Calculated properties

r2SCAN+U gives SrCuVO4(OH) (P212121) a unit-cell volume of 428.0 Å³ and a number of atoms in the cell of 36.
LAK gives cubic Mg2Ge a unit-cell volume (12 atoms) of 260.2 Å³.
r2SCAN+rVV10 predicts that K2CsOCl (P4/mmm, no. 123) has a unit-cell volume (Z = 1) of 150.4 Å³.
DFT-r2SCAN gives BeB4 (Pnma, no. 62) a unit-cell volume (20 atoms) of 165.4 Å³.
DFT-r2SCAN predicts that Ba2MgIn4Sn3 (P-4m2) has a unit-cell volume (Z = 1) of 311.7 Å³ and a volume per atom of 31.17 Å³.
MS2 predicts that SiGe (P-3m1, no. 164) has a unit-cell volume of 85.37 Å³ and a number of formula units Z of 2.
DFT-PBEsol gives Al16Cu12Li (I-43m, no. 217) a unit-cell volume (58 atoms) of 792.3 Å³.
r2SCAN+rVV10 predicts that CrAlO4H2 (P-3m1, no. 164) has a unit-cell volume (8 atoms) of 63.76 Å³ and a volume per atom of 7.970 Å³.
DFT-PBEsol gives HfWO5 (Amm2) a unit-cell volume (14 atoms) of 196.6 Å³.
PET-OMAD-S (machine-learned potential) gives SbTeSe (C2/m, no. 12) a unit-cell volume of 339.6 Å³ and a number of formula units Z of 4.
r2SCAN+D3(BJ) gives C18H8N4Se2 (C2/m) a unit-cell volume (64 atoms) of 670.2 Å³.
DFT-PBEsol predicts that ZrMgK2Se3S (Pm, no. 6) has a unit-cell volume of 198.6 Å³ and a number of atoms in the cell of 8.